At the r2SCAN level, V2InC (R-3m, no. 166) shows an ε′(633 nm) of 7.0 and an imaginary part of the relative permittivity at 633 nm of 24.

At the r2SCAN level, Sr2Au2Sn (Immm, no. 71) shows an ε′(633 nm) of -11 and an imaginary part of the relative permittivity at 633 nm of 14.

According to r2SCAN, LaCo2Al5 (Immm) has an ε′(633 nm) of 2.4 and an imaginary part of the relative permittivity at 633 nm of 16.

At the r2SCAN level, Sr2InSn (P4/mmm, no. 123) shows an ε′(633 nm) of -8.4 and an imaginary part of the relative permittivity at 633 nm of 8.3.

At the r2SCAN level, La2AgAu3Si4 (P-4m2, no. 115) shows an ε′(633 nm) of 4.2 and an imaginary part of the relative permittivity at 633 nm of 19.

According to r2SCAN, MgNi3B (Pm-3m) has an ε′(633 nm) of -8.1 and an imaginary part of the relative permittivity at 633 nm of 16.

According to r2SCAN, Mg8Rh2Ag (C2/m, no. 12) has an ε′(633 nm) of -6.0 and an imaginary part of the relative permittivity at 633 nm of 17.

According to r2SCAN, Y3RhPd2 (P4/mmm, no. 123) has an ε′(633 nm) of -5.4 and an imaginary part of the relative permittivity at 633 nm of 9.3.

At the r2SCAN level, MgIr4 (I4/m, no. 87) shows an ε′(633 nm) of -1.9 and an imaginary part of the relative permittivity at 633 nm of 46.

According to r2SCAN, YbNi2Ge2 (I4/mmm, no. 139) has an ε′(633 nm) of -2.9 and an imaginary part of the relative permittivity at 633 nm of 9.5.

According to r2SCAN+rVV10, La2Sb (I4/mmm) has an ε′(633 nm) of 2.3 and an imaginary part of the relative permittivity at 633 nm of 12.

At the r2SCAN level, CaMgIr2Ga2 (P-3m1, no. 164) shows an ε′(633 nm) of -8.0 and an imaginary part of the relative permittivity at 633 nm of 17.